First-principles data

Task: estimate the r2SCAN result for LaAuSn in P6_3mc, No. 186.
Answer: cell volume (Z = 2) 158.3 Å³

Q: What does optB88-vdW give for WRu2Ni2 in Fmm2, No. 42?
A: The cell volume (Z = 4) is 264.0 Å³.

Task: estimate the PBEsol result for ZrMo in P4/nmm, No. 129.
Answer: cell volume (Z = 2) 73.29 Å³

Q: What does SevenNet-l3i5 (machine-learned potential) give for Au7Ni2 in P-31m?
A: The cell volume is 152.9 Å³ and the number of atoms in the cell is 9.

Task: estimate the vdW-DF-cx result for Na2MnGe2Se6 in I4/mcm, No. 140.
Answer: cell volume 1120 Å³ and number of atoms in the cell 44

Q: What does r2SCAN give for dolomite (CaMgC2O6)?
A: The cell volume (hexagonal axes, 30 atoms) is 319.3 Å³ and the volume per atom is 10.64 Å³.

Q: What does r2SCAN give for Ti3MoRh in I4mm?
A: The cell volume (Z = 2) is 154.8 Å³ and the volume per atom is 15.48 Å³.

Q: What does PET-MAD-S 1.6 (machine-learned potential) give for In4GaAlAs6 in Cm?
A: The cell volume is 635.1 Å³ and the number of formula units Z is 2.